Simulation summary

Crystal & Space group & System & Functional & Remark & Result \\
\hline
Sc11Nb3O24 & P1 & interstitial Nb & HSE06 & further charges may be stable & transition level above valence band (+5/+4) 2.94 eV; transition level below conduction band (+5/+4) 1.86 eV; transition level above valence band (+4/+3) 3.25 eV; transition level below conduction band (+4/+3) 1.55 eV; transition level above valence band (+3/+2) 3.71 eV; transition level below conduction band (+3/+2) 1.09 eV \\
cotunnite-type CaH2 & - & Na atom occupying a Ca lattice site & r2SCAN with HSE06 band edges & - & transition level above valence band (+1/-1) 1.39 eV; transition level below conduction band (+1/-1) 2.66 eV \\